Computed values

Sr3AlSb3 (space group No. 64) by r2SCAN + spin-orbit coupling (remark: The undoped crystal's own electrons and holes change the coefficient by 10 μV/K or more up to 10¹⁹ per cm³ at 900 K, and the second set's often at heavier doping and lower temperature too. Those values hang on the gap, and on giving electrons and holes the same relaxation time. r2SCAN usually makes a gap too narrow. HSE06 gives these bands a gap of 0.83 eV) → intrinsic conductivity per unit relaxation time (σ/τ) at room temperature 3.4e-06 ×10¹⁸ per Ω m s, intrinsic conductivity per unit relaxation time (σ/τ) at T = 600 K 0.0059 ×10¹⁸ per Ω m s, intrinsic conductivity per unit relaxation time (σ/τ) at T = 900 K 0.092 ×10¹⁸ per Ω m s
Ag2MgSnS4 (space group No. 111) by r2SCAN + spin-orbit coupling (remark: The undoped crystal's own electrons and holes change the coefficient by 10 μV/K or more up to 10¹⁹ per cm³ at 900 K, and the second set's often at heavier doping and lower temperature too. Those values hang on the gap, and on giving electrons and holes the same relaxation time. r2SCAN usually makes a gap too narrow. HSE06 gives these bands a gap of 1.58 eV) → intrinsic σ/τ along the a axis at 600 K 0.00087 ×10¹⁸ per Ω m s, intrinsic σ/τ along the a axis at 900 K 0.035 ×10¹⁸ per Ω m s, intrinsic electrical conductivity in the c direction divided by the relaxation time at 600 K 0.00071 ×10¹⁸ per Ω m s, intrinsic electrical conductivity in the c direction divided by the relaxation time at 900 K 0.029 ×10¹⁸ per Ω m s
PdSe2O5 (space group No. 15) by r2SCAN + spin-orbit coupling (remark: The undoped crystal's own electrons and holes change the coefficient by 10 μV/K or more up to 10¹⁸ per cm³ at 900 K, and the second set's often at heavier doping and lower temperature too. Those values hang on the gap, and on giving electrons and holes the same relaxation time. r2SCAN usually makes a gap too narrow. HSE06 gives these bands a gap of 2.84 eV) → intrinsic conductivity per unit relaxation time (σ/τ) at T = 600 K 0.00012 ×10¹⁸ per Ω m s, intrinsic conductivity per unit relaxation time (σ/τ) at T = 900 K 0.0085 ×10¹⁸ per Ω m s
type-II clathrate Ge (space group No. 227) by DFT-HSE06 → intrinsic conductivity per unit relaxation time (σ/τ) at T = 900 K 0.0026 ×10¹⁸ per Ω m s
SrYCuTeS2 (space group Cmcm) by HSE06 + spin-orbit coupling → intrinsic σ/τ along the a axis at 900 K 0.0028 ×10¹⁸ per Ω m s, σb/τ (undoped, 900 K) 0.00023 ×10¹⁸ per Ω m s, intrinsic electrical conductivity in the c direction divided by the relaxation time at 900 K 0.00079 ×10¹⁸ per Ω m s
ordered Cd0.2Zn0.8Se (space group No. 119) by r2SCAN + spin-orbit coupling → intrinsic conductivity per unit relaxation time (σ/τ) at T = 900 K 0.00050 ×10¹⁸ per Ω m s
Cd3Se2S (space group No. 9) by r2SCAN + spin-orbit coupling → intrinsic conductivity per unit relaxation time (σ/τ) at T = 600 K 7.3e-05 ×10¹⁸ per Ω m s, intrinsic conductivity per unit relaxation time (σ/τ) at T = 900 K 0.0054 ×10¹⁸ per Ω m s
Ag5BiSe4 (space group No. 71) by r2SCAN + spin-orbit coupling (remark: The undoped crystal's own electrons and holes change the coefficient by 10 μV/K or more up to 10¹⁹ per cm³ at 300 K, up to 10²⁰ at 600 K and up to 10²⁰ at 900 K, and the second set's often at heavier doping and lower temperature too. Those values, of which some even have their sign reversed, hang on the gap, and on giving electrons and holes the same relaxation time. r2SCAN usually makes a gap too narrow. HSE06 gives these bands a gap of 0.43 eV) → intrinsic σ/τ along the a axis at room temperature 2.1 ×10¹⁸ per Ω m s, intrinsic σ/τ along the a axis at 600 K 10 ×10¹⁸ per Ω m s, intrinsic σ/τ along the a axis at 900 K 21 ×10¹⁸ per Ω m s, σb/τ (undoped, 300 K) 0.77 ×10¹⁸ per Ω m s, σb/τ (undoped, 600 K) 4.2 ×10¹⁸ per Ω m s, σb/τ (undoped, 900 K) 9.8 ×10¹⁸ per Ω m s
BeZnSn2As4 (space group No. 82) by HSE06 + spin-orbit coupling → intrinsic σ/τ along the a axis at 600 K 8.1e-05 ×10¹⁸ per Ω m s, intrinsic σ/τ along the a axis at 900 K 0.0066 ×10¹⁸ per Ω m s, intrinsic electrical conductivity in the c direction divided by the relaxation time at 600 K 5.5e-05 ×10¹⁸ per Ω m s, intrinsic electrical conductivity in the c direction divided by the relaxation time at 900 K 0.0042 ×10¹⁸ per Ω m s
AgBi2InS5 (space group No. 36) by r2SCAN + spin-orbit coupling (remark: The undoped crystal's own electrons and holes change the coefficient by 10 μV/K or more up to 10¹⁸ per cm³ at 900 K, and the second set's often at heavier doping and lower temperature too. Those values hang on the gap, and on giving electrons and holes the same relaxation time. r2SCAN usually makes a gap too narrow. HSE06 gives these bands a gap of 1.51 eV) → intrinsic conductivity per unit relaxation time (σ/τ) at T = 600 K 0.00045 ×10¹⁸ per Ω m s, intrinsic conductivity per unit relaxation time (σ/τ) at T = 900 K 0.018 ×10¹⁸ per Ω m s
TiRuIrGa (space group No. 216) by HSE06 + spin-orbit coupling → intrinsic conductivity per unit relaxation time (σ/τ) at room temperature 0.00025 ×10¹⁸ per Ω m s, intrinsic conductivity per unit relaxation time (σ/τ) at T = 600 K 0.10 ×10¹⁸ per Ω m s, intrinsic conductivity per unit relaxation time (σ/τ) at T = 900 K 0.98 ×10¹⁸ per Ω m s
HfZr2Pd4Sb4 (space group No. 121) by r2SCAN + spin-orbit coupling (remark: The undoped crystal's own electrons and holes change the coefficient by 10 μV/K or more up to 10¹⁸ per cm³ at 600 K and up to 10¹⁹ at 900 K, and the second set's often at heavier doping and lower temperature too. Those values hang on the gap, and on giving electrons and holes the same relaxation time. HSE06 gives these bands a gap of 0.77 eV) → intrinsic conductivity per unit relaxation time (σ/τ) at T = 600 K 0.0099 ×10¹⁸ per Ω m s, intrinsic conductivity per unit relaxation time (σ/τ) at T = 900 K 0.19 ×10¹⁸ per Ω m s
CrN2 (space group No. 187) by HSE06 + spin-orbit coupling → intrinsic conductivity per unit relaxation time (σ/τ) at room temperature 0.00018 ×10¹⁸ per Ω m s, intrinsic conductivity per unit relaxation time (σ/τ) at T = 600 K 0.049 ×10¹⁸ per Ω m s, intrinsic conductivity per unit relaxation time (σ/τ) at T = 900 K 0.42 ×10¹⁸ per Ω m s
KMgSb (space group No. 129) by r2SCAN + spin-orbit coupling → intrinsic conductivity per unit relaxation time (σ/τ) at T = 900 K 0.00043 ×10¹⁸ per Ω m s
PtSi3As2 (space group No. 1) by r2SCAN + spin-orbit coupling (remark: The undoped crystal's own electrons and holes change the coefficient by 10 μV/K or more up to 10¹⁸ per cm³ at 600 K and up to 10¹⁹ at 900 K, and the second set's often at heavier doping and lower temperature too. Those values, of which some even have their sign reversed, hang on the gap, and on giving electrons and holes the same relaxation time. r2SCAN usually makes a gap too narrow. HSE06 gives these bands a gap of 0.76 eV) → σ/τ in the direction of maximum conductivity at zero doping and T = 300 K 0.00015 ×10¹⁸ per Ω m s, σ/τ in the direction of maximum conductivity at zero doping and T = 600 K 0.068 ×10¹⁸ per Ω m s, σ/τ in the direction of maximum conductivity at zero doping and T = 900 K 0.70 ×10¹⁸ per Ω m s, second-highest principal conductivity over scattering time at room temperature without doping 0.00011 ×10¹⁸ per Ω m s, second-highest principal conductivity over scattering time at 600 K without doping 0.047 ×10¹⁸ per Ω m s, second-highest principal conductivity over scattering time at 900 K without doping 0.47 ×10¹⁸ per Ω m s
Cu3AsO4 (space group No. 121) by r2SCAN + spin-orbit coupling (remark: The undoped crystal's own electrons and holes change the coefficient by 10 μV/K or more up to 10²¹ per cm³ at 300 K, up to 10²¹ at 600 K and up to 10²¹ at 900 K, and the second set's often at heavier doping and lower temperature too. Those values, of which some even have their sign reversed, hang on the overlap, and on giving electrons and holes the same relaxation time. r2SCAN can close a real gap. HSE06 gives these bands a gap of 0.39 eV) → intrinsic σ/τ along the a axis at room temperature 19 ×10¹⁸ per Ω m s, intrinsic σ/τ along the a axis at 600 K 28 ×10¹⁸ per Ω m s, intrinsic σ/τ along the a axis at 900 K 38 ×10¹⁸ per Ω m s, intrinsic electrical conductivity in the c direction divided by the relaxation time at room temperature 16 ×10¹⁸ per Ω m s, intrinsic electrical conductivity in the c direction divided by the relaxation time at 600 K 24 ×10¹⁸ per Ω m s, intrinsic electrical conductivity in the c direction divided by the relaxation time at 900 K 34 ×10¹⁸ per Ω m s